| formula | space group | system | method | remark | result |
|---|---|---|---|---|---|
| TlMgPuO6 | P42nm | - | r2SCAN | - | electron effective mass 1.70 m_0 |
| Cd2SiAs4 | Pnma | - | r2SCAN | - | hole effective mass along c 0.25 m_0; mh* along b 0.42 m_0; hole effective mass along a 0.80 m_0 |
| Y2Cu2Sb | P4/mbm | Sb-121 Mossbauer data | r2SCAN | - | Sb Mössbauer isomer shift with respect to InSb 1.50 mm/s; Mössbauer quadrupole coupling of antimony 7.56 mm/s; Sb-site Vzz -17.2 ×10²¹ V/m²; EFG asymmetry parameter η at the Sb site 0.00 |
| V3MoS8 | Cm | T/K = 600 | r2SCAN+rVV10 | - | median group velocity of heat-carrying phonons along the direction of highest thermal conductivity 3.3 km s⁻¹; median lifetime of heat-carrying phonons along the direction of highest thermal conductivity 7.3 ps |
| Li4SSe | R-3m | - | PBEsol | - | Debye characteristic temperature from elastic data 459.9 K |
| ordered Cs0.5Li0.5LaO2 | Cmcm | - | r2SCAN shifted to the HSE06 gap | - | refractive index n along [100] at λ = 589 nm 1.96; nb(589 nm) 1.94; RI at 589 nm (along c) 1.95 |
| gadolinium vanadate | I41/amd | - | r2SCAN | - | 11 component of the elastic stiffness tensor in Voigt notation 241 GPa; 12 component of the elastic stiffness tensor in Voigt notation 45.6 GPa; 13 component of the elastic stiffness tensor in Voigt notation 85.7 GPa; 33 component of the elastic stiffness tensor in Voigt notation 313 GPa; 44 component of the elastic stiffness tensor in Voigt notation 45.9 GPa; 66 component of the elastic stiffness tensor in Voigt notation 14.4 GPa |
| tin(II) oxalate(10-1) | C2/c | O termination above O and C | r2SCAN+rVV10 | - | mean in-plane tensile surface stress 0.1 N/m |
| indium phosphate | Pnma | - | r2SCAN | - | 11 component of the elastic stiffness tensor in Voigt notation 224 GPa; 12 component of the elastic stiffness tensor in Voigt notation 81.5 GPa; 13 component of the elastic stiffness tensor in Voigt notation 82.1 GPa; 22 component of the elastic stiffness tensor in Voigt notation 172 GPa; 23 component of the elastic stiffness tensor in Voigt notation 53.5 GPa; 33 component of the elastic stiffness tensor in Voigt notation 139 GPa |
| W3As4 | I4/mmm | - | PET-OMAD-S (machine-learned potential) | - | modulus of rigidity (Hill average) 98.11 GPa; aggregate Young's modulus Y (VRH) 244.1 GPa; elastic modulus C11 305.2 GPa; elastic modulus C12 151.4 GPa; elastic modulus C13 80.52 GPa; elastic modulus C33 229.5 GPa |
| BaSnO3/LaxBi1−xScO3 (x = 0.5) interface, coherently strained to (001)-oriented BaSnO3 | - | - | a dielectric-dependent hybrid+SOC | - | valence band discontinuity ΔEv (positive if higher in the first layer) -1.419 eV; calculated Eg(first layer) 3.031 eV; calculated Eg(second layer) 3.858 eV |
| Y3BBi | Cmmm | - | r2SCAN+rVV10 | - | magnetization 0.058 T; spin polarization at EF 5 % |
| RbPuAu2Sb2 | P-3m1 | - | r2SCAN+rVV10 | - | dNN(Au–Sb) 2.70 Å; dNN(Pu–Au) 3.19 Å; dNN(Rb–Sb) 3.73 Å |
| Al4SbN3 | Cm | - | PBEsol | doubtful | D(E) averaged from about 0.4 eV below to about 0.4 eV above EF 0.226 states/eV per atom |
| K2CeTeO6 | Fm-3m | - | r2SCAN+SOC | - | valence-band ΔSO 0.018 eV; valence-band spin splitting Δv 0.00 meV; spin-splitting coefficient αVB 0.00 eV Å; SOC-induced conduction-band spin splitting 0.00 meV; spin-splitting parameter α of the conduction band 0.00 eV Å |
| beta-Si3N4 | P63/m | P on Si's site next to interstitial O | HSE06 | the host may rearrange around P_Si–O_i(-3) | net magnetic moment of the defect with charge -3 0 μB |
| Ni3ZnB2 | C2/m | - | r2SCAN+DMFT at 600 K with a fixed double counting | - | magnetic-ion contribution to the states at the poorer edge of the DMFT gap (0 if there is no gap or a wide band sets it) 0.00 % |
| Cs3TlCl6 | P21/c | - | r2SCAN+rVV10 | - | electron effective mass 1.80 m_0 |
| ZrW2 | Fd-3m | - | r2SCAN | - | lightness in the CIE L*a*b* color space 82; a* -1; CIE b* 0.00; C* value in CIELAB color space 1 |
| Ti3VO8 | C222 | - | r2SCAN+U | - | E_hull 107 meV/atom; mass density 3.90 g/cc |
| LaCo2Al | P63/mmc | - | r2SCAN | - | lightness in the CIE L*a*b* color space 78; a* 3; CIE b* 8; C* value in CIELAB color space 8 |
| ordered Cs0.5Rb0.5PbF3 | Amm2 | - | r2SCAN | - | electron effective mass 0.68 m_0 |
| CuAl3As2Se2 | P-4m2 | vacancy on the arsenic sublattice, growth conditions giving the lowest defect formation energy | r2SCAN with HSE06 band edges | further charges may be stable | defect formation energy at the valence band maximum (q = +1) 3.09 eV; defect formation energy at the valence band maximum (q = 0) 4.40 eV; defect formation energy at the valence band maximum (q = -1) 4.99 eV; defect formation energy at the valence band maximum (q = -2) 6.94 eV; defect formation energy at the valence band maximum (q = -3) 9.03 eV |
| Ag2CdGeS4 | Pmn21 | - | r2SCAN | - | modulus of elasticity in shear 16 GPa; Young's modulus E 43 GPa |
| Cr4N | Cmmm | 5 GPa | r2SCAN | doubtful | lowest zone-centre optic mode frequency (negative when imaginary) -84.90 cm-1 |
| NbSiO4 | I41/amd | - | GW (G₀W₀@r2SCAN) | - | calculated bandgap 2.39 eV |
| YInSe2 | R3m | - | r2SCAN and r2SCAN+rVV10 | signs depend on the cell's orientation | linear EO (Pockels) coefficient r22 -8.70 pm/V; linear EO (Pockels) coefficient r33 6.52 pm/V; linear EO (Pockels) coefficient r51 -1.61 pm/V; linear EO (Pockels) coefficient r13 1.37 pm/V |
| Tl3BSe3 | P21/m | - | r2SCAN+rVV10 | - | Pugh's ratio B/G 3.03; longitudinal elastic wave velocity (vl) 2.06 km s⁻¹; shear wave velocity 0.99 km s⁻¹; mean sound velocity vm 1.11 km s⁻¹; Debye temperature 110 K; amorphous limit of the lattice thermal conductivity 0.25 W m-1 K-1 |
| Cs2CuCl3 | C2/c | - | HSE06 | - | calculated minimum direct energy gap 4.35 eV; calculated Eg (with SOC) 4.29 eV |
| Bi3CuO5 | P21/m | - | r2SCAN+U+rVV10 | - | volume per atom 16.9 Å^3/atom |
| CsScGeS4 | P21/m | - | r2SCAN+SOC | - | valence-band spin splitting Δv 0.00 meV; spin-splitting coefficient αVB 0.00 eV Å; SOC-induced conduction-band spin splitting 0.00 meV; spin-splitting parameter α of the conduction band 0.00 eV Å |
| C2H3AgN4 | C2/c | - | r2SCAN+rVV10 | - | E_hull 287 meV/atom; E_coh 4.37 eV atom⁻¹; mass density 3.17 g/cc |